Computed values

Within r2SCAN, Al2Cu4TiZn in I41/amd is found to have a DOS at E_F of 0.19 per eV per atom. Within r²SCAN+rVV10, BiLa4PSb2 in P2/m is found to have a DOS at E_F of 0.068 per eV per atom. NiSe5V2 in Cmcm was studied in r²SCAN+rVV10, where its DOS at E_F equals 0.22 per eV per atom. Within r²SCAN+rVV10, La3Sb2Sn in Immm is found to have a DOS at E_F of 0.57 per eV per atom. PtGe2 in P-1 was studied in r2SCAN, where its DOS at E_F equals 0.27 per eV per atom. Within r2SCAN, Fe4MnTa in F-43m is found to have a DOS at E_F of 0.44 per eV per atom. Within r2SCAN, Cu2In3Sc3 in P-62m is found to have a DOS at E_F of 0.51 per eV per atom. Co13Pt3 in P-6m2 was studied in r2SCAN, where its DOS at E_F equals 0.82 per eV per atom. Within r²SCAN+rVV10, Ba2Bi6Zn in C2/m is found to have a DOS at E_F of 0.47 per eV per atom. Within r²SCAN+rVV10, In2BiSe in I41/amd is found to have a DOS at E_F of 0.28 per eV per atom. AlInNi2Pd2Ti2 in P-4m2 was studied in r2SCAN, where its DOS at E_F equals 0.79 per eV per atom. Within r2SCAN, C2PdSc4 in Cmcm is found to have a DOS at E_F of 0.64 per eV per atom.